Simulation summary

Within r2SCAN+rVV10, tetragonal cesium potassium neptunium sulfide (Cs2KNp2S7) [#139] is found to have a Vzz(Cs) of 0.50 ×10²¹ V/m², a (Vxx − Vyy)/Vzz at the Cs site of 0.55, an absolute value of the nuclear quadrupole coupling constant of cesium of 0.041 MHz, a highest nuclear quadrupole resonance frequency of cesium of 0.009 MHz, a Vzz(K) of -0.15 ×10²¹ V/m² and a (Vxx − Vyy)/Vzz at the K site of 0.50.
trigonal manganese tantalum telluride (MnTaTe4) [#164] was studied in r2SCAN+rVV10 (remark: metallic, and in good metals electrons carry most of the heat), where its K/G equals 1.95, its compressional wave velocity equals 2.61 km/s, its transverse elastic wave velocity vt equals 1.44 km/s, its average sound velocity equals 1.60 km/s, its Debye temperature equals 158 K and its κph,min equals 0.34 W/m·K.
tetragonal Au3Al intermetallic [#139] was studied in DFT-HSE06 (remark: doubtful: it includes the strain energy of another functional's geometry), where its formation enthalpy equals -0.22 eV/atom.
Within DFT-r2SCAN, CaMgSi2P4 [I-4] is found to have a V/N of 21.2 Å3/atom.
triclinic MgMn2Fe2(PO4)4 [#1] was studied in r2SCAN+U, where its formation enthalpy equals -2.37 eV/atom.
cubic potassium manganese oxide (K3MnO4) [#198] was studied in r2SCAN+U, where its electron DOS effective mass equals 9.0 m_0, its conduction-band effective DOS at 300 K equals 6.7e+20 cm^-3, its energy separation to the next conduction band of the same spin equals 0.00 eV, its energy offset to the CBM of the other spin channel equals 0.70 eV, its hole effective mass mp* equals 8.7 m_0 and its density-of-states mass md* for holes equals 7.0 m_0.
Within DFT-HSE06, interstitial Mg in beta-Si3N4 [P63/m] (remark: further charges may be stable) is found to have a (+1/+2) level relative to the valence band maximum of 4.17 eV, a (+1/+2) level's depth below the conduction band minimum of 1.60 eV, a (0/+1) level relative to the valence band maximum of 4.75 eV and a (0/+1) level's depth below the conduction band minimum of 1.01 eV.
tetragonal CrSiSe2F [#123] was studied in DFT-r2SCAN, where its volume dependence of the magnetic moment, ∂ln m/∂ln V equals 0.18 and its bulk modulus −V(∂P/∂V) equals 76.6 GPa.
Within r2SCAN+rVV10, triclinic NiC8H12S4 [#2] is found to have an incompressibility of 12 GPa.
Within r2SCAN+rVV10, monoclinic thallium silver thorium sulfide (Tl2Ag2ThS4) [#12] is found to have a number of electrons in occupied 6s states per Tl atom of 1.9, a mean energy of the filled thallium 6s states measured from the valence band edge of -4.31 eV, a number of electrons in occupied 6p states per Tl atom of 0.9, a number of electrons in occupied 4d states per Ag atom of 9.8, a mean energy of the filled silver 4d states measured from the valence band edge of -3.60 eV and a number of electrons in occupied 6d states per Th atom of 2.3.
Within DFT-r2SCAN, orthorhombic Ti3NiIr2In2Al [#38] is found to have an ε″ (interband, 3 eV) of 19 and an ε″ (interband, 5 eV) of 10.
Bi2Sn2O7 [Cc] was studied in DFT-r2SCAN, where its G-modulus equals 61.0 GPa, its elastic modulus equals 156 GPa, its Poisson's coefficient ν equals 0.28, its calculated density equals 8.25 g/cm3, its bulk modulus −V(∂P/∂V) equals 116 GPa and its elastic anisotropy (universal index) equals 0.17.
Within DFT-r2SCAN, MgPa8S17 [C2/m] is found to have a volume magnetization μ0M of 0.16 T and a spin polarization at the Fermi level of 100 %.
Within DFT-r2SCAN, monoclinic zirconium vanadium nickel arsenide (Zr2VNi4As4) [#6] is found to have an average partial charge on zirconium by Bader partitioning of 1.61 e, an average partial charge on vanadium by Bader partitioning of 1.12 e, an average partial charge on nickel by Bader partitioning of -0.19 e and an average partial charge on arsenic by Bader partitioning of -0.89 e.
Within r2SCAN+rVV10, tetragonal Ba2CuTe2F2 [#115] is found to have a R(450 nm) of 18 %, a R(550 nm) of 12 %, a R(633 nm) of 16 % and a R(650 nm) of 15 %.
Within r2SCAN + spin-orbit coupling, tetragonal strontium cerium tantalum nitride (Sr2CeTa2N6) [#139] is found to have a spin-splitting energy ΔE (VB) of 0.00 meV, an α (VB spin splitting) of 0.00 eV Å, a conduction-band spin splitting of 0.00 meV and a spin-splitting coefficient αCB of 0.00 eV Å.
Within DFT-r2SCAN, tetragonal RhAsO4 [#109] is found to have a number of electrons in occupied 2p states per O atom of 4.8 and a mean energy of the filled oxygen 2p states measured from the valence band edge of -5.14 eV.
Within DFT-r2SCAN, monoclinic plutonium titanium fluoride (PuTiF7) [#4] is found to have an effective mass of electrons of 5.10 m_0.
Within MS-PBEl, Pt2SSe3 [Cm] (at 2 GPa) is found to have a density of electronic states g(E) within roughly 0.2 eV on either side of the Fermi level of 0.155 states/eV per atom.
Positive charge carriers (holes) in orthorhombic barium aluminum phosphide (Ba3Al2P4) [#62] was studied in r2SCAN + spin-orbit coupling, where its maximum S²σ/τ at 300 K equals 6.8 ×10¹⁰ W/(m K² s), its maximum S²σ/τ at 600 K equals 13 ×10¹⁰ W/(m K² s) and its maximum S²σ/τ at 900 K equals 17 ×10¹⁰ W/(m K² s).
rhombohedral Ni3(PO4)2 [#166] was studied in r2SCAN+U, where its V_avg (vs. Li, lower cutoff 1.5 V) equals 2.77 V, its Li storage capacity down to 1.5 V equals 439 mAh/g, its volumetric change when discharged against lithium to a 1.5 V cut-off equals 48 % and its maximum relative contribution of nickel reduction to the capacity equals 100 %.
Within HSE06+D3(BJ), a neutral S-on-Pt antisite (next to 6 Se) in SnPt2S2Se4 [P3m1] (36-atom cell) is found to have a calculated maximum gap around the Fermi energy of 0.310 eV and a calculated ε(lowest unoccupied) − ε(highest occupied) of 0.310 eV.
rhombohedral YAg(SeO4)2 [#148] was studied in DFT-r2SCAN, where its single-crystal elastic constant C15 equals -0.3 GPa.
Within DFT-r2SCAN, triclinic barium iron telluride (BaFeTe3) [#1] is found to have a V/N of 34.3 Å3/atom.